Computed values

LuCuTe2 in Pnma by r²SCAN+rVV10 -> unit cell volume 427.0 Å³, number of formula units Z 4
HfTiZr₂O₈ in C222 by AM05 -> unit cell volume 323.4 Å³, number of formula units Z 2
CdZnS2 in P3m1 by Stillinger-Weber (force field) -> cell volume V 265.8 Å³, number of formula units Z 3, volume per atom 22.15 Å³
RuOs₂Pd₄ in C2/m by DFT-PBEsol -> unit cell volume (14 atoms) 198.1 Å³
MgNa₂SnSe₄ in I-4 by r²SCAN+SOC -> cell volume V 471.1 Å³, number of atoms in the cell 16
MgCdCo2Ni2In2 in P-4m2 by DFT-PBEsol -> conventional cell volume 114.2 Å³, number of formula units Z 1, volume per atom 14.28 Å³
Cs₂CaZn₂Se₂S₂ in C2/m by PET-OMAD-S+D3(BJ) (machine-learned potential) -> cell volume V 457.3 Å³, number of atoms in the cell 18
Nb₄ZrN₅ in Immm by PET-MAD-S 1.6 (machine-learned potential) -> unit-cell volume 222.2 Å³, number of formula units Z 2, volume per atom 11.11 Å³
Bi₃V₃N₈ in Pm by DFT-PBE -> cell volume V 244.7 Å³, number of atoms in the cell 14
GaBi3 in Pm-3m by DFT-r2SCAN -> volume of the unit cell (4 atoms) 116.6 Å³
β-cristobalite silica in I-42d by BKS (force field) (remark: doubtful) -> unit-cell volume 203.1 Å³, number of atoms in the cell 12, volume per atom 16.93 Å³
Tc in Fm-3m by rSCAN -> volume of the unit cell 56.82 Å³, number of atoms in the cell 4
ScHf2Sn in Cmcm by r²SCAN+rVV10 -> conventional cell volume (Z = 4) 345.0 Å³
CoIr₃Sb₄Se₄ in R3 by DFT-r2SCAN -> unit cell volume (hexagonal axes) 707.9 Å³, number of atoms in the cell 36, volume per atom 19.66 Å³
Cd₂BiSbGa₂S₈ in C2 by DFT-PBE -> volume of the conventional unit cell (Z = 2) 750.4 Å³
2H delafossite cuprous aluminate by MACE-MPA-0 (machine-learned potential) -> unit cell volume (Z = 2) 82.54 Å³, volume per atom 10.32 Å³
Cr3Si-type Nb₃Sb by vdW-DF3-opt2 -> conventional cell volume (Z = 2) 145.9 Å³
LiBeBi in P63mc by DFT-r2SCAN -> unit cell volume 110.7 Å³, number of atoms in the cell 6
In7GaAl2P8Sb2 in Pm by MACE-MPA-0+D3(BJ) (machine-learned potential) -> unit-cell volume (20 atoms) 509.9 Å³
HfZrGe₂O₈ in I-4 by DFT-PBEsol -> cell volume 248.2 Å³, number of formula units Z 2
InGa₄AlAs₆ in Cm by PET-OMat-S (machine-learned potential) -> unit-cell volume (24 atoms) 592.7 Å³
NiSi (nickel monosilicide) in Pmmn by DFT-r2SCAN -> unit cell volume (4 atoms) 45.28 Å³
HfPtSi in Pnma by DFT-PBEsol -> unit cell volume 189.0 Å³, number of atoms in the cell 12
weberite-type Y₃TaO₇ in C222₁ by DFT-r2SCAN -> volume of the conventional unit cell 585.2 Å³, number of formula units Z 4, volume per atom 13.30 Å³
WSi₃C₄ in P3m1 by DFT-PBE -> volume of the unit cell (Z = 1) 89.29 Å³, volume per atom 11.16 Å³
CsBrF6 in R-3m by rMS-RPBEl -> volume of the conventional unit cell (hexagonal axes) 550.7 Å³, number of atoms in the cell 24, volume per atom 22.95 Å³
K₂SnSe₃ in P-1 by PET-OMat-S (machine-learned potential) -> unit cell volume 427.0 Å³, number of atoms in the cell 12, volume per atom 35.58 Å³
Ca₂MgPt₂ in Immm by DFT-r2SCAN -> unit cell volume (Z = 2) 219.8 Å³, volume per atom 21.98 Å³
HfPt₃Se₈ in C2/m by rVV10 -> unit cell volume 565.8 Å³, number of formula units Z 2, volume per atom 23.57 Å³
Rb₃NiH₆ in Fm-3m by DFT (LDA) -> unit cell volume (40 atoms) 590.6 Å³, volume per atom 14.76 Å³
Ca₃ScAu₄ in P4/mmm by SevenNet-0 (machine-learned potential) -> volume of the unit cell (8 atoms) 185.7 Å³
W₂Te₃S in Cm by r²SCAN+rVV10 -> conventional cell volume (24 atoms) 575.2 Å³